First-principles data

r²SCAN with HSE06 band edges predicts that Zr vacancy in Ba3Zr2O7 in I4/mmm (in the growth that favours it most) (remark: further charges may be stable) has a defect formation energy of the 0 charge state for EF at the valence band edge of 5.58 eV, a defect formation energy of the -1 charge state for EF at the valence band edge of 7.10 eV, a defect formation energy of the -2 charge state for EF at the valence band edge of 8.59 eV, a defect formation energy of the -3 charge state for EF at the valence band edge of 9.75 eV and a defect formation energy of the -4 charge state for EF at the valence band edge of 11.70 eV.
r²SCAN+rVV10 with HSE06 band edges gives Na replacing Rb (Na_Rb) in rock-salt rubidium hydride (atomic chemical potentials pinned by the products of host decomposition) (remark: further charges may be stable) a defect formation energy of the +2 charge state for EF at the valence band edge of -2.27 eV and a defect formation energy of the 0 charge state for EF at the valence band edge of 0.41 eV.
r²SCAN with HSE06 band edges predicts that N on S's site in CuBSeS in Cc (in the growth that favours it most) has a defect formation energy of the 0 charge state for EF at the valence band edge of 3.14 eV and a defect formation energy of the -1 charge state for EF at the valence band edge of 3.20 eV.
r²SCAN with HSE06 band edges predicts that substitutional Ag (Ag_Si) in silicon-I (at the defect's most favorable μ limit) has a defect formation energy of the +1 charge state for EF at the valence band edge of 2.26 eV, a defect formation energy of the 0 charge state for EF at the valence band edge of 2.73 eV, a defect formation energy of the -1 charge state for EF at the valence band edge of 3.54 eV, a defect formation energy of the -2 charge state for EF at the valence band edge of 4.82 eV and a defect formation energy of the -3 charge state for EF at the valence band edge of 6.81 eV.
r²SCAN with HSE06 band edges predicts that S on Te's site in Zn2TeS in Cm (site 2a at 0.67 0 0.53, in the growth that favours it most) has a defect formation energy of the 0 charge state for EF at the valence band edge of 0.22 eV.
r²SCAN with HSE06 band edges predicts that interstitial Si in GeSi3O8 in P3221 (in the growth that favours it most) (remark: further charges may be stable) has a defect formation energy of the 0 charge state for EF at the valence band edge of 7.58 eV.
r²SCAN with HSE06 band edges predicts that F replacing S (F_S) in triclinic AgInS5Zn3 in P1 (1a site (0.39, 0.02, 0.99), most favorable growth conditions for the defect) (remark: further charges may be stable) has a defect formation energy of the +1 charge state for EF at the valence band edge of 0.04 eV and a defect formation energy of the -1 charge state for EF at the valence band edge of 3.42 eV.
r²SCAN+rVV10 with HSE06 band edges gives an As-on-In antisite defect (As_In) in wurtzite indium arsenide in P63mc (at the defect's most favorable μ limit) (remark: further charges may be stable) a defect formation energy of the +2 charge state for EF at the valence band edge of 0.82 eV and a defect formation energy of the +1 charge state for EF at the valence band edge of 0.95 eV.